Simulation summary

1. P2 W1 in C2/m: r²SCAN-L density of states N(E) averaged over approximately E_F ± 0.4 eV 0.331 states/eV per atom
2. O4 Pb1 S1 in Pnma: hybrid DFT (HSE06) theoretical energy gap 5.81 eV